Calculated properties

## Cs3Mg2CoH9 (C2/m)
r²SCAN results
average volume per atom: 15.8 Å³ per atom

## NbK3S4 (011) (Pnma), S-terminated, with S beneath
r²SCAN+rVV10 results
surface energy: 0.36 J/m2

## HfSrK2H8 (I-4)
r²SCAN results
energy above the convex hull: 58 meV atom⁻¹
cohesive energy per atom: 2.81 eV per atom
mass density: 3.42 g/cc
formation energy E_f calculated with spin–orbit coupling (SOC): -0.432 eV per atom

## CdGaAsS (R3m), As on S's site
DD-RSH-CAM results
remark: further charges may be stable
(0/-) defect level above the top of the valence band: 0.40 eV
(0/-) defect level below the bottom of the conduction band: 1.23 eV

## Au2RhY5 (Pbam)
r²SCAN results
CIELAB lightness L*: 75
redness (a*): 1
CIE b*: 10
CIELAB chroma C*: 10

## Sn2HgS3 (I4/mmm), (001) surface, 17.7 Å film
HSE06 results
remark: doubtful
work function: 4.25 eV

## RbKCs2Te2 (P-4m2)
GGA-PBEsol results
lowest optical phonon frequency at Γ (imaginary shown as negative): 35.83 cm-1
average high-frequency dielectric constant: 3.601
directionally averaged long-wavelength refractive index: 1.898
extraordinary minus ordinary refractive index: 0.000

## PbGa2CdAs4 (I-42m)
LDA results
lowest optical phonon frequency at Γ (imaginary shown as negative): 54.22 cm-1